DFT results

Compound, Space group, Method, B_0 [GPa]
KNa2SbSeS3, Cm, PET-OMAD-S+D3(BJ) (machine-learned potential), 24